Calculations on BiScS₃ in R3c, #161 with DFT (r2SCAN) yield a bulk modulus B0 of 63 GPa. Calculations on Y(IO3)3 in P21/c with DFT (r2SCAN) yield a bulk modulus B0 of 28 GPa.